{"compound": "scheelite zirconium orthogermanate", "system": "O_i center, defect formation energy minimized over growth conditions", "method": "r2SCAN with HSE06 band edges", "defect formation energy E^f for a mid-gap Fermi level [eV]": 3.32}
{"compound": "Ni12GeB5", "space_group": "Immm", "method": "r²SCAN", "C_abs/V of a small sphere in water (400–700 nm) [μm²/μm³]": 19, "C_abs/V of a small sphere in water (700–1350 nm) [μm²/μm³]": 4.6}
{"compound": "tetragonal Zr2FeGa8", "space_group": "P4/mmm", "method": "r²SCAN", "PDOS(E_F) of zirconium 4d orbitals per eV per atom of Zr": 0.59, "PDOS(E_F) of iron 3d orbitals per eV per atom of Fe": 1.26, "PDOS(E_F) of gallium 4s orbitals per eV per atom of Ga": 0.079, "PDOS(E_F) of gallium 4p orbitals per eV per atom of Ga": 0.22}
{"compound": "monoclinic TiVMo2N4", "space_group": "P2/m", "method": "vdW-DF3-opt1", "calculated E_gap [eV]": 0.00}
{"compound": "beta-gallium monosulfide", "space_group": "P63/mmc", "system": "As_S center", "method": "r2SCAN+rVV10 with HSE06 band edges", "photoluminescence linewidth at 300 K for recombination of a conduction-band electron with the defect in charge state 0 [eV]": 0.28}
{"compound": "orthorhombic BeSiAsP", "space_group": "I212121", "system": "Al_Be center", "method": "r2SCAN with HSE06 band edges", "donor level (0/+) above E_v [eV]": 1.48, "donor level (0/+) below E_c [eV]": 0.05}
{"compound": "BiScO2", "space_group": "R-3", "method": "r2SCAN+rVV10", "magnetization M [Bohr magnetons per atom]": 0.00}
{"compound": "tetragonal La2MgPd4As3", "space_group": "P-4m2", "method": "r²SCAN", "C_abs/V of a small sphere in water (400–700 nm) [μm²/μm³]": 17, "C_abs/V of a small sphere in water (700–1350 nm) [μm²/μm³]": 7.4}
{"compound": "chalcopyrite copper gallium ditelluride", "space_group": "I-42d", "system": "-1.5% [100] uniaxial strain", "method": "LDA", "mean atomic volume [Å3/atom]": 25.8}
{"compound": "CsKFeBr4", "space_group": "P-1", "method": "r2SCAN+U+rVV10", "closest Fe–Br contact distance [Å]": 2.42, "closest K–Br contact distance [Å]": 3.28, "closest Cs–Br contact distance [Å]": 3.52}
{"compound": "monoclinic AgCuScF6", "space_group": "C2/c", "method": "r²SCAN", "bandgap pressure coefficient α_P [meV/GPa]": -74.3, "calculated ∂E_g/∂(ln V) [eV]": 2.73, "calculated change in the smallest direct energy gap per unit volumetric strain [eV]": 2.54, "normalized volume derivative of the magnetic moment, (V/M)(dM/dV)": 0.21, "bulk modulus of elasticity [GPa]": 36.8}
{"compound": "orthorhombic VMnB3", "space_group": "Cmcm", "method": "r²SCAN", "elastic constant C11 [GPa]": 466, "elastic constant C12 [GPa]": 109, "elastic constant C13 [GPa]": 130, "elastic constant C22 [GPa]": 606, "elastic constant C23 [GPa]": 101, "elastic constant C33 [GPa]": 638}